[r²SCAN] EuNd2Se6V [P-3m1] (remark: 4f moments left out; the magnetic order is undecided): total magnetic moment = 8.96 μB/formula unit
[r2SCAN+rVV10] CeGa2GdI2 [P3m1]: total magnetic moment = 0.00 μB/formula unit
[HSE06] Ba2O6SbV [P4/mmm] (remark: another spin order may be lower): total magnetic moment = 1.77 μB/formula unit
[r2SCAN+U] CoF6MgMn [P4_2nm]: total magnetic moment = 0.00 μB/formula unit
[r²SCAN] Cs2F4Sr [I4/mmm]: total magnetic moment = 0.00 μB/formula unit
[r2SCAN+rVV10] S2TlY4 [Cmcm]: total magnetic moment = 0.00 μB/formula unit
[r2SCAN+U] CuMn(SeO4)2 [C2/m]: total magnetic moment = 0.00 μB/formula unit
[r²SCAN] B3Ca2ClF12 [C222_1]: total magnetic moment = 0.00 μB/formula unit
[r²SCAN] Cu6Sn5 [C2/c]: total magnetic moment = 0.00 μB/formula unit
[r2SCAN+D3(BJ)-ATM] Sc6CuP2 [P-62m]: total magnetic moment = 5.44 μB/formula unit
[r²SCAN] delafossite AlCuO2 [R-3m]: total magnetic moment = 0.00 μB/formula unit
[r²SCAN] CoMnSbO6 [P42nm] (remark: another spin order may be lower): total magnetic moment = 7.00 μB/formula unit
[HSE06] CuF6Zr [P-31c] (remark: another spin order may be lower): total magnetic moment = 1.00 μB/formula unit
[r2SCAN+rVV10] AgTa2Te6Y [P3] (remark: the magnetic order is undecided): total magnetic moment = 0.00 μB/formula unit
[r²SCAN] Au3CuPd [Cm]: total magnetic moment = 0.00 μB/formula unit
[r²SCAN] AsP2Y4 [Cmcm]: total magnetic moment = 0.00 μB/formula unit